r²SCAN+rVV10 run on SrCuCrTe3 [Cmcm, No. 63] finished: quadrupole coupling size (Cu) = 4.37 MHz, highest NQR line (Cu) = 2.24 MHz, field gradient Vzz (Cr) = 0.77 ×10²¹ V/m², field gradient's asymmetry (Cr) = 0.17, quadrupole coupling size (Cr) = 2.78 MHz, highest NQR line (Cr) = 1.40 MHz
r²SCAN run on La2Pt3CuZn4 [P-4m2, No. 115] finished: quadrupole coupling size (Cu) = 15.8 MHz, highest NQR line (Cu) = 7.92 MHz